DFT results

* Tl3(HSeO4)(SeO4) (Cm): r²SCAN distance to the convex hull 5 meV atom⁻¹, atomization energy per atom 3.48 eV per atom, calculated density 6.35 g/cm3, E_form (SOC) -0.841 eV per atom
* La4B6O15 (C2/c): r²SCAN distance to the convex hull 23 meV atom⁻¹, atomization energy per atom 7.00 eV per atom, calculated density 5.33 g/cm3
* TlAcI4 (C2/m): r2SCAN+rVV10 distance to the convex hull 94 meV atom⁻¹, atomization energy per atom 3.38 eV per atom, calculated density 5.42 g/cm3, E_form (SOC) -1.336 eV per atom
* In3PaSn2Te6 (C2/m): r2SCAN+rVV10 distance to the convex hull 64 meV atom⁻¹, atomization energy per atom 3.53 eV per atom, calculated density 6.51 g/cm3, E_form (SOC) -0.464 eV per atom
* KInP2S7 (C2): r2SCAN+rVV10 distance to the convex hull 0.0 meV atom⁻¹, atomization energy per atom 3.57 eV per atom, calculated density 2.70 g/cm3; vs expt.: KInP2S7 (phase not stated): density = 2.686 g/cm³ (single crystal, calculated from X-ray cell)
* TmPaGe2O8 (I-4m2): r²SCAN (remark: 4f levels left out) distance to the convex hull 23 meV atom⁻¹, calculated density 7.19 g/cm3
* Mg5CrSe6 (C2/m): r²SCAN distance to the convex hull 45 meV atom⁻¹, atomization energy per atom 3.57 eV per atom, calculated density 4.41 g/cm3
* Cs3Ca2CdBr9 (P-3m1): r2SCAN+rVV10 distance to the convex hull 9 meV atom⁻¹, atomization energy per atom 3.42 eV per atom, calculated density 4.13 g/cm3
* Rb2CeBr4F2 (C2/m): r2SCAN+rVV10 distance to the convex hull 67 meV atom⁻¹, atomization energy per atom 4.02 eV per atom, calculated density 4.14 g/cm3
* CaLaMnRuO6 (Pc): r2SCAN+U distance to the convex hull 4 meV atom⁻¹, calculated density 5.86 g/cm3
* SrCuF4 (I4_1/a): r²SCAN distance to the convex hull 74 meV atom⁻¹, atomization energy per atom 4.51 eV per atom, calculated density 4.40 g/cm3
* Fr5InCl6 (C2/m): r2SCAN+rVV10 distance to the convex hull 80 meV atom⁻¹, calculated density 4.79 g/cm3, E_form (SOC) -1.992 eV per atom
* Cs2HgPdF6 (I4/mmm): r²SCAN distance to the convex hull 12 meV atom⁻¹, atomization energy per atom 3.28 eV per atom, calculated density 5.90 g/cm3, E_form (SOC) -2.159 eV per atom
* C13HF9N2 (P-1): r2SCAN+rVV10 distance to the convex hull 326 meV atom⁻¹, atomization energy per atom 5.43 eV per atom, calculated density 2.13 g/cm3
* LiBaGaN2 (C2/m): r²SCAN distance to the convex hull 53 meV atom⁻¹, atomization energy per atom 3.85 eV per atom, calculated density 5.62 g/cm3
* MgC2O4 (P2_1/c): r²SCAN distance to the convex hull 95 meV atom⁻¹, atomization energy per atom 5.82 eV per atom, calculated density 2.64 g/cm3
* C8H3F2MnO5 (P21/c): r2SCAN+rVV10 distance to the convex hull 448 meV atom⁻¹, atomization energy per atom 5.29 eV per atom, calculated density 1.94 g/cm3
* Nd3CuSiS7 (P63): r²SCAN (remark: 4f levels left out) distance to the convex hull 0.0 meV atom⁻¹, calculated density 4.78 g/cm3; vs expt.: density = 4.901 g/cm³ (hexagonal, calculated from X-ray cell)
* MnZn2H5 (Imm2): r²SCAN distance to the convex hull 52 meV atom⁻¹, atomization energy per atom 2.22 eV per atom, calculated density 4.99 g/cm3
* SrCd2Sb2 (P-3m1): r2SCAN+rVV10 distance to the convex hull 0.0 meV atom⁻¹, atomization energy per atom 2.68 eV per atom, calculated density 6.11 g/cm3, E_form (SOC) -0.637 eV per atom
* K2Zr3OF12 (R-3m): r²SCAN distance to the convex hull 0.0 meV atom⁻¹, atomization energy per atom 5.68 eV per atom, calculated density 4.03 g/cm3
* ZnNiGe2O6 (P2_1/c): r2SCAN+U distance to the convex hull 53 meV atom⁻¹, calculated density 5.35 g/cm3
* PaHTe2 (R3m): r2SCAN+rVV10 distance to the convex hull 0.0 meV atom⁻¹, atomization energy per atom 4.47 eV per atom, calculated density 7.96 g/cm3, E_form (SOC) -0.948 eV per atom
* K4MgF6 (R-3c): r²SCAN distance to the convex hull 27 meV atom⁻¹, atomization energy per atom 4.14 eV per atom, calculated density 2.72 g/cm3
* Zn3In2O6 (P21/m): r²SCAN distance to the convex hull 40 meV atom⁻¹, atomization energy per atom 4.08 eV per atom, calculated density 6.29 g/cm3
* BaMgF4 (Cmcm): r²SCAN distance to the convex hull 12 meV atom⁻¹, atomization energy per atom 5.22 eV per atom, calculated density 4.63 g/cm3; vs expt.: BaMgF4 (orthorhombic, Cmc21): density = 4.539 g/cm³ (293 K, X-ray density)
* Rb4CaCd3F12 (Im-3m): r²SCAN distance to the convex hull 0.0 meV atom⁻¹, atomization energy per atom 3.91 eV per atom, calculated density 4.54 g/cm3
* Cm2B4O9 (P-1): r²SCAN distance to the convex hull 2 meV atom⁻¹, atomization energy per atom 6.86 eV per atom, calculated density 7.69 g/cm3, M_tot 0.00 μB per formula unit, E_form (SOC) -2.991 eV per atom
* Bi(HSeO3)(SeO3) (Cc): r2SCAN+rVV10 distance to the convex hull 7 meV atom⁻¹, atomization energy per atom 3.78 eV per atom, calculated density 5.45 g/cm3, E_form (SOC) -0.991 eV per atom
* TmYCr2O8 (F222): r2SCAN+U (remark: 4f levels left out) distance to the convex hull 3 meV atom⁻¹, calculated density 5.25 g/cm3, total magnetic moment μ_tot excluding 4f electrons 2 μB per formula unit
* LuScO3 (P6_3/mmc): r²SCAN distance to the convex hull 59 meV atom⁻¹, atomization energy per atom 7.18 eV per atom, calculated density 6.80 g/cm3
* C8H7N3O4 (P-1): r2SCAN+rVV10 distance to the convex hull 257 meV atom⁻¹, atomization energy per atom 5.06 eV per atom, calculated density 1.71 g/cm3